[HSE06 hybrid DFT] Ba3Bi2(PO4)4 [C2/c], (100) face, terminated by half a layer of Ba, with O beneath, from the bulk band edges: surface electron affinity = 0.1 eV
[HSE06 hybrid DFT] BaTiOF4 [Pbcm], (010) face, terminated by 3 F, with Ba beneath, from the bulk band edges: surface electron affinity = 2.4 eV
[r2SCAN meta-GGA] WSb2O6 [P-1], (100) face, Sb-terminated, with O and O beneath, from the bulk band edges: surface electron affinity = 4.2 eV
[r2SCAN meta-GGA] Ba2CaWO6 [I4/m], (110) face, O-terminated, with CaWO2 beneath, from the bulk band edges: surface electron affinity = 2.5 eV